SiO2 (quartz, P3121, 9 atoms per cell, 298 K) | measured | unit cell volume 113 Å³
Er4Ir7Ge6 (U4Re7Si6 type, Im-3m, 34 atoms per cell) | measured | unit cell volume 570.8 Å³